Calculated properties

At the PET-MAD-S 1.6 (machine-learned potential) level, orthorhombic magnesium germanium nitride shows a cell volume V (Z = 4) of 188.1 Å³.
At the HSE06+D3 level, monoclinic GaCaF₅ (C2/c) shows a unit cell volume (Z = 4) of 388.9 Å³.
According to PET-MAD-S 1.6 (machine-learned potential), Ba3Be2As4 (C2/m) has a volume of the conventional unit cell (18 atoms) of 478.2 Å³.
According to r²SCAN+rVV10, orthorhombic TiRb₂As₂ (Ibam) has a unit-cell volume (20 atoms) of 668.4 Å³ and a volume per atom of 33.42 Å³.
At the r²SCAN+rVV10 level, monoclinic InSbTe₃ (P2₁/m) shows a cell volume (10 atoms) of 321.9 Å³.
According to HSE06, tetragonal Rh₂NbHf₃ (P4/mmm) has a unit cell volume (6 atoms) of 108.5 Å³ and a volume per atom of 18.08 Å³.
At the SCAN+rVV10 level, YAgAl (C2/m) shows a unit cell volume of 251.7 Å³ and a number of atoms in the cell of 12.
According to r²SCAN+rVV10, triclinic Ga₃WN₂₀O₅₆ (P1) has a volume of the unit cell (Z = 1) of 973.6 Å³ and a volume per atom of 12.17 Å³.